Calculated properties

| crystal | space group | case | method | work function [eV] |
|---|---|---|---|---|
| Pd2CoIn | I4/mmm | (301) surface | PBEsol | 4.49 |
| Nd-Ni-In compound NdNi2In | Pmma, No. 51 | (101)-oriented surface, outermost layer Nd, subsurface Ni | r²SCAN | 2.89 |